Within DFT (r2SCAN), SrLaPd2P2 in P-3m1 is found to have a Fermi-level DOS projected onto Sr 4d orbitals (per eV per Sr atom) of 0.10, a Fermi-level DOS projected onto La 5d orbitals (per eV per La atom) of 0.19, a Fermi-level DOS projected onto La 4f orbitals (per eV per La atom) of 0.042, a Fermi-level DOS projected onto Pd 4d orbitals (per eV per Pd atom) of 0.20 and a Fermi-level DOS projected onto P 3p orbitals (per eV per P atom) of 0.26. Within DFT (r2SCAN), BaAu₂Zn in R3̄m is found to have a Fermi-level DOS projected onto Ba 5d orbitals (per eV per Ba atom) of 0.58, a Fermi-level DOS projected onto Au 5d orbitals (per eV per Au atom) of 0.048 and a Fermi-level DOS projected onto Zn 3d orbitals (per eV per Zn atom) of 0.005. TiV₄W₂ in P1 was studied in DFT (r2SCAN), where its Fermi-level DOS projected onto Ti 3d orbitals (per eV per Ti atom) equals 1.12, its Fermi-level DOS projected onto V 3d orbitals (per eV per V atom) equals 1.04 and its Fermi-level DOS projected onto W 5d orbitals (per eV per W atom) equals 0.44. Within DFT (r2SCAN), Ta₄Ir₅Zn in P4/mmm is found to have a Fermi-level DOS projected onto Ta 5d orbitals (per eV per Ta atom) of 1.02, a Fermi-level DOS projected onto Ir 5d orbitals (per eV per Ir atom) of 0.45 and a Fermi-level DOS projected onto Zn 3d orbitals (per eV per Zn atom) of 0.017.